crystal  symmetry  functional  exfoliation energy (E_exf) [meV/Å^2]  ionisation energy of a free-standing layer [eV]  total magnetic moment per area of an isolated single layer [μB per nm²]  theoretical smallest direct bandgap minus fundamental bandgap of an isolated layer [eV]  theoretical band gap increase from bulk to freestanding monolayer [eV]
BeBrF  Pnma  r²SCAN+rVV10  10.7  7.87  0  0.29  0.27